Simulation summary

We ran r2SCAN+rVV10 on C5H15B10IO2 (space group P-1) and found that its cell volume (66 atoms) is 662.6 Å³.
We ran r2SCAN+rVV10 on Nb3SeS3 (space group P21/m) and found that its cell volume is 275.5 Å³, its number of formula units Z is 2 and its volume per atom is 19.68 Å³.
When LiInC12 (space group P6/mmm) is calculated with PET-MAD-S 1.6 (machine-learned potential), the cell volume (Z = 1) is 158.5 Å³.
We ran DFT-r2SCAN on Cr3Ni2C (chromium nickel carbide) (space group P4_132) and found that its cell volume is 258.2 Å³ and its number of formula units Z is 4.
When K2TeI2Br2 (space group Fmmm) is calculated with TM, the cell volume (Z = 4) is 1042 Å³ and the volume per atom is 37.22 Å³.
We ran r2SCAN+U on Rb3NiO2(O2)2 (space group P1) and found that its cell volume (20 atoms) is 403.0 Å³.
When NiAs-type chromium antimonide is calculated with PET-OMat-S (machine-learned potential), the cell volume (4 atoms) is 82.04 Å³ and the volume per atom is 20.51 Å³.
We ran revPBE on K5NBr2 (space group P4/mmm) and found that its cell volume is 296.4 Å³ and its number of atoms in the cell is 8.
When OsSeS (space group P2_13) is calculated with DFT-r2SCAN, the cell volume (12 atoms) is 196.1 Å³.
We ran DFT-PBEsol on the Ta-W-Mo compound TaW4Mo (space group P-3m1) and found that its cell volume (6 atoms) is 95.23 Å³ and its volume per atom is 15.87 Å³.
We ran DFT (LDA) on LaYO2BrI (space group Imm2) and found that its cell volume is 519.0 Å³ and its number of formula units Z is 4.
We ran DFT-PBE on platinum dibismuthide (space group P31m) and found that its cell volume is 244.4 Å³ and its number of formula units Z is 3.
When TaNbC2 (tantalum niobium carbide) (space group P-6m2) is calculated with PET-OMAD-S (machine-learned potential), the cell volume is 43.66 Å³, the number of formula units Z is 1 and the volume per atom is 10.92 Å³.
We ran DFT (LDA) on the Ir-Ru-Zn-Ga compound IrRuZnGa (space group F-43m) and found that its cell volume is 209.2 Å³, its number of formula units Z is 4 and its volume per atom is 13.07 Å³.
When KScHf2O6 (potassium scandium hafnium oxide) (space group I-42m) is calculated with DFT-PBEsol, the cell volume is 250.0 Å³ and the number of formula units Z is 2.
When VMoTe4 (space group Cm) is calculated with r2SCAN+rVV10, the cell volume (12 atoms) is 299.2 Å³ and the volume per atom is 24.93 Å³.
When copper gallium sulfide (space group P3m1) is calculated with DFT-PBEsol, the cell volume is 73.99 Å³, the number of atoms in the cell is 4 and the volume per atom is 18.50 Å³.
We ran DFT-PBE on HfZrRuN3 (hafnium zirconium ruthenium nitride) (space group P-3m1) and found that its cell volume is 134.2 Å³, its number of atoms in the cell is 12 and its volume per atom is 11.18 Å³.
When Fr2Rb4IBr5 (space group C2/m) is calculated with DFT-PBEsol, the cell volume is 1066 Å³ and the number of formula units Z is 2.
When MoCr47C48 (molybdenum chromium carbide) (space group P-62m) is calculated with DFT-PBEsol, the cell volume is 777.6 Å³ and the number of atoms in the cell is 96.
We ran DFT-r2SCAN on Ba2MgInGe2 (barium magnesium indium germanide) (space group Pmm2) and found that its cell volume (6 atoms) is 188.9 Å³.
When Heusler Co2MnGa (space group Fm-3m) is calculated with TPSS, the cell volume (Z = 4) is 181.0 Å³.
When Hf2MoN (hafnium molybdenum nitride) (space group Immm) is calculated with DFT-PBEsol, the cell volume (8 atoms) is 125.7 Å³.
When AgHg2GaTe4 (silver mercury gallium telluride) (space group I-42m) is calculated with DFT-HSE06, the cell volume (16 atoms) is 529.0 Å³ and the volume per atom is 33.06 Å³.
We ran DFT-PBEsol on brookite titanium dioxide (space group Pbca) and found that its cell volume (Z = 8) is 255.6 Å³.
We ran MACE-MPA-0 (machine-learned potential) on K2AlBZrO6 (space group R3m) and found that its cell volume (hexagonal axes) is 489.8 Å³, its number of atoms in the cell is 33 and its volume per atom is 14.84 Å³.
We ran DFT-HSE06 on Mg2CdO3 (magnesium cadmium oxide) (space group P-3m1) and found that its cell volume (Z = 1) is 63.18 Å³ and its volume per atom is 10.53 Å³.
We ran DFT-HSE06 on the W-Co-Al compound WCo4Al5 (space group P4/mmm) (remark: doubtful) and found that its cell volume is 122.1 Å³ and its number of formula units Z is 1.
We ran DFT-r2SCAN on PbCl2-type barium bromide and found that its cell volume (12 atoms) is 418.4 Å³ and its volume per atom is 34.87 Å³.
When the Sr-Mg-Au-Al compound SrMgAu2Al2 (space group P-3m1) is calculated with r2SCAN+SOC, the cell volume is 129.3 Å³, the number of atoms in the cell is 6 and the volume per atom is 21.54 Å³.
When SiO2 (space group C2) is calculated with non-SCC DFTB (tight binding), the cell volume (Z = 8) is 388.9 Å³.
When Mg2GeO4 (space group I-42d) is calculated with PET-MAD-S 1.6 (machine-learned potential), the cell volume is 338.8 Å³, the number of atoms in the cell is 28 and the volume per atom is 12.10 Å³.